Simulation summary

Ra3SeF4 (R-3m); r2SCANh; magnetic moment: 0.00 μB/formula unit
Al4InK3Te8 (Cc); DFT-r2SCAN; net moment: 0.00 μB per formula unit